First-principles data

- tetragonal YbRu<sub>2</sub>Si<sub>2</sub> [#139]: r2SCAN meta-GGA real permittivity ε′ at 633 nm 1.7, imaginary part of the dielectric function at 633 nm 15
- LaRhPtIn2 [P4/nmm]: r2SCAN meta-GGA real permittivity ε′ at 633 nm -2.9, imaginary part of the dielectric function at 633 nm 16